Within r2SCAN+rVV10, amorphous Ge37Se55Te8 (remark: a learned potential made the glass) is found to have a density (d) of 4.505 g/cm³, an elastic modulus of 20.805 GPa, an average atomic coordination of 2.727, an average bond length of 2.428 Å and an energy of formation of -0.157 eV atom⁻¹.